Computed values

rock-salt CNb
functional: DFT (r2SCAN)
cell volume (8 atoms): 90.02 Å³
volume per atom: 11.25 Å³

BaSrZn2 (space group R3m)
functional: HSEsol
unit cell volume (hexagonal axes): 438.8 Å³
number of formula units Z: 3
volume per atom: 36.56 Å³

La2O11Si2Ti2 (space group C2/m)
functional: DFT (r2SCAN)
unit cell volume: 854.8 Å³
number of formula units Z: 4

Cd2SSe (space group Cm)
functional: Stillinger-Weber (force field)
unit-cell volume: 419.7 Å³
number of atoms in the cell: 16

AsH6LiO6 (space group Pc)
functional: r²SCAN+rVV10
cell volume V (Z = 2): 197.1 Å³

AsNbPTa (space group Imm2)
functional: PET-OMAD-S (machine-learned potential)
cell volume: 130.8 Å³
number of formula units Z: 2
volume per atom: 16.35 Å³

weberite-type Na2O7Te2
functional: r²SCAN0
unit cell volume (44 atoms): 532.4 Å³
volume per atom: 12.10 Å³

TiSnTaS6 (space group P3m1)
functional: DFT (LDA)
unit cell volume (9 atoms): 172.3 Å³

NiAl2S4 (space group P-3m1)
functional: DFT (r2SCAN)
cell volume V: 139.4 Å³
number of atoms in the cell: 7
volume per atom: 19.91 Å³

Heusler InPd2Zr
functional: r²SCAN+D3(BJ)-ATM
unit cell volume (16 atoms): 282.4 Å³

ilmenite BiNaO3
functional: vdW-DF-cx
unit cell volume (hexagonal axes, Z = 6): 440.7 Å³

Cl6Fe3O (space group P-1)
functional: r²SCAN+U+rVV10
conventional cell volume: 207.3 Å³
number of atoms in the cell: 10
volume per atom: 20.73 Å³

Al2InP2Sb (space group I-4m2)
functional: DFT-PBEsol
cell volume V (Z = 2): 297.6 Å³

O5RuY2 (space group I4/m)
functional: DFT (r2SCAN)
volume of the unit cell: 414.7 Å³
number of formula units Z: 4
volume per atom: 12.96 Å³

cubic perovskite CaCsF3
functional: PW91
volume of the conventional unit cell (5 atoms): 95.14 Å³
volume per atom: 19.03 Å³

CuGa8Y2 (space group P4/mmm)
functional: PET-MAD-S 1.6 (machine-learned potential)
cell volume V (11 atoms): 202.8 Å³

CrF6LiZn (space group P-31c)
functional: r²SCAN+U
conventional cell volume (Z = 2): 189.0 Å³

AlGa2InP4 (space group P-42m)
functional: DFT-PBEsol
unit cell volume: 171.3 Å³
number of atoms in the cell: 8

Mo (space group Im-3m)
functional: DFT-PBE
unit-cell volume: 31.63 Å³
number of atoms in the cell: 2

CoGaGe (space group P4/nmm)
functional: SevenNet-l3i5 (machine-learned potential)
cell volume: 87.41 Å³
number of atoms in the cell: 6

BaNi2P2 (space group I4/mmm)
functional: DFT-PBE
cell volume V: 187.1 Å³
number of atoms in the cell: 10

GeS3Sc6Si2 (space group C2/m)
functional: DFT (r2SCAN)
unit cell volume (Z = 2): 463.2 Å³

BiLaO3 (space group R3c)
functional: DFT (r2SCAN)
unit cell volume (hexagonal axes): 513.9 Å³
number of atoms in the cell: 30
volume per atom: 17.13 Å³

O4TiZr (space group Pmma)
functional: DFT-PBEsol
unit-cell volume (12 atoms): 152.9 Å³